Simulation summary

crystal; symmetry; system; theory; remark; result; measured
Fe9YLa2; R-3m, no. 166; -; r2SCAN + spin-orbit coupling; -; lanthanum orbital moment m_orb for S ∥ c -0.016 μ_B; -
calcium metagermanate perovskite; Pnma, no. 62; -; r2SCAN; without LO-TO splitting; top zone-centre optical mode 794 cm⁻¹; -
Mn4VTi5; P4/mmm, no. 123; -; r2SCAN; -; V magnetic moment -1.73 μ_B; -
LaMg(110) (Pm-3m) on top of lanthanum aluminate (110) (Pm-3m); -; -; r2SCAN+rVV10; -; "closest atomic contact across the interface 2.09 Å; interface dipole potential step ΔV 0.06 eV"; -
IrPtSe4; P2/m, no. 10; -; r2SCAN+rVV10; -; N(EF) with SOC 0.26 per eV per atom; -
Zn3Pt4Nb; P4/mmm, no. 123; -; r2SCAN; -; resistivity–mean free path product along the worst axis 12.5 ×10⁻¹⁶ Ω m²; -
ZrO2; P42/nmc; Co on Zr's site, in the growth that favours it most; r2SCAN with HSE06 band edges; further charges may be stable; formation energy in the -3 charge state with the Fermi level at the valence band maximum 12.38 eV; -
Mg23Y6S; Fm-3m, no. 225; -; r2SCAN; -; "absorption cross section per unit volume of a small sphere in water from 400 to 700 nm 14 μm²/μm³; absorption cross section per unit volume of a small sphere in water from 700 to 1350 nm 3.8 μm²/μm³"; -
MnTeSe; F-43m; -; r2SCAN; -; volume per atom 24.8 Å³ per atom; -
Al3TcTh2; P6_3/mmc, no. 194; -; derived from the RPA on the volume (on r2SCAN's orbitals); -; Th mass concentration at the RPA equilibrium volume 6.13 g/cc; -
LaAlB2O6; R-3, no. 148; electron transport; HSE06 + spin-orbit coupling; -; "Seebeck coefficient at 600 K and a carrier concentration of 1e+18 cm⁻³ -798 μV/K; Seebeck coefficient at 600 K and a carrier concentration of 1e+19 cm⁻³ -599 μV/K; Seebeck coefficient at 600 K and a carrier concentration of 1e+20 cm⁻³ -401 μV/K; Seebeck coefficient at 600 K and a carrier concentration of 1e+21 cm⁻³ -206 μV/K"; -
GaBiTe; Pm, no. 6; temp. 300 K; r2SCAN+rVV10; -; "median mean free path of heat-carrying phonons 30 nm; median vg of heat-carrying phonons 1.2 km/s; thermal-conductivity-weighted median phonon lifetime 28 ps"; -
AlGaN2(100) (Pmc2_1) [wurtzite (11-20)] on top of HZO(10-2) (P2_1) [ferroelectric hafnia (210)]; -; -; r2SCAN+rVV10; -; "work of separation 2.03 J m⁻²; closest atomic contact across the interface 1.81 Å; interface dipole potential step ΔV 0.356 eV"; -
Y3CaTe3I2; P3m1, no. 156; -; r2SCAN+rVV10; -; "smallest eigenvalue of the plasma frequency tensor 0.19 eV; principal plasma energy ratio ħω_p,mid/ħω_p,max 1; solar-weighted absorptance of a planar surface 53 %; light transmittance τv of a layer of thickness 200 nm under daylight illumination 10 %; LSPR quality factor −ε′/ε″ (λ = 555 nm) 0.00; reflectivity at 555 nm 7 %"; -
Ba6H8S; R-3, no. 148; -; r2SCAN; -; electron count per formula unit in the interstitial region 0.11; -
Na2MgP2O7; R32; -; r2SCAN shifted to the HSE06 gap; -; "n∞ 1.50; electronic contribution to the dielectric constant 2.24; RI at 589 nm 1.51; long-wavelength birefringence 0.007; refractive-index anisotropy at 589 nm 0.008; V-number 78"; -
Li3P7; P212121; at 300 K; r2SCAN; -; "size of cubic forces relative to harmonic forces in per cent for classical thermal motion 18; % of heat-carrying phonon scattering from 4ph processes 22; percentage contribution of tunneling to thermal conductivity 34"; -
amorphous Ni0.67Si0.33; -; -; r2SCAN; "a learned potential made the glass; this method failed its lab check"; total thermal conductivity (T = 600 K) 11.6 W m⁻¹ K⁻¹; -
InSrTlF6; Imma, no. 74; -; r2SCAN; -; enthalpy of formation -3.04 eV atom⁻¹; -
Mn3Cs2S4; C222, no. 21; -; r2SCAN+rVV10; -; "energy above the ground-state hull 12 meV per atom; cohesive energy per atom 4.02 eV atom⁻¹; ρ 4.03 g/cc"; Mn3Cs2S4 (orthorhombic, Ibam): density = 3.86 g/cm³ (single crystal, X-ray)
Sr8As5I; I-4, no. 82; -; r2SCAN+rVV10; -; "mean net atomic charge of Sr from Bader analysis 1.38 e; mean net atomic charge of As from Bader analysis -2.03 e; mean net atomic charge of I from Bader analysis -0.91 e"; -
Zr2Ag; I4/mmm; -; r2SCAN; -; "plasma frequency ωp 3.86 eV; root-mean-square Fermi velocity 4.83 ×10⁵ m/s; resistivity–mean free path product (ρλ) 17.0 ×10⁻¹⁶ Ω m²; ωp,min 3.72 eV; maximum Drude plasma frequency 4.12 eV; ρλ product along the best axis 15.7 ×10⁻¹⁶ Ω m²"; -
Ho8Na9F33; P1, no. 1; -; r2SCAN; -; enthalpy of formation -3.97 eV atom⁻¹; -
Al (aluminium); R-3m, no. 166; -; HSEsol; -; theoretical energy gap 0.00 eV; Al (Fm-3m): band gap = 0 eV (a metal, no gap)
Y4BaSi5O17; P2_1/m, no. 11; Ba_Y defect, 4f site at (0.35, 0.66, 0.02); r2SCAN with HSE06 band edges; further charges may be stable; "acceptor ionization energy (0/-1) 1.75 eV; (0/-1) acceptor level below the conduction band 4.89 eV"; -
TaAlCa4O8; P2_1/c, no. 14; -; r2SCAN; -; theoretical energy gap 4.20 eV; -
Al6Ga12W; R-3, no. 148; -; r2SCAN; -; "Im ε_inter at ħω = 0.5 eV 143; Im ε_inter at ħω = 0.75 eV 90; Im ε_inter at ħω = 1 eV 66; Im ε_inter at ħω = 1.25 eV 50; Im ε_inter at ħω = 1.5 eV 50; Im ε_inter at ħω = 2 eV 34"; -
BaTa2S6; P-31m; -; HSE12s; -; volume per atom 26.4 Å³ per atom; -
TcBr4 (technetium(IV) bromide); P2/c, no. 13; -; r2SCAN+rVV10 shifted to the HSE06 gap; -; "theoretical absorption onset energy minus bandgap 0.05 eV; direct absorption edge (α = 10 μm⁻¹) 2.50 eV; α at 589 nm (direct transitions only) 0.00 per μm; ideal solar cell efficiency η (thickness L = 0.5 μm, direct absorption) 15.2 %"; -
YMgInS4; Imma; -; r2SCAN + spin-orbit coupling; The undoped crystal's own electrons and holes change the coefficient by 10 μV/K or more up to 10¹⁸ per cm³ at 900 K, and the second set's often at heavier doping and lower temperature too. Those values hang on the gap, and on giving electrons and holes the same relaxation time. r2SCAN usually makes a gap too narrow. HSE06 gives these bands a gap of 1.69 eV; "Seebeck coefficient S (undoped, DOS scattering, 600 K) -986 μV/K; Seebeck coefficient S (undoped, DOS scattering, 900 K) -653 μV/K"; -
ordered Cd0.5Zn0.5Se2C2N2; I-4, no. 82; -; r2SCAN; -; "effective mass of holes in the a–b plane 9.7 m_0; m*h,∥c 4.1 m_0"; -
amorphous Pb0.1Te0.9O1.9; -; -; r2SCAN+rVV10; "a learned potential made the glass; this method failed its lab check; its conductivities tend to be low"; "κ at 300 K in the Allen-Feldman model 0.485 W m⁻¹ K⁻¹; thermal diffusivity at 300 K 0.240 mm²/s"; -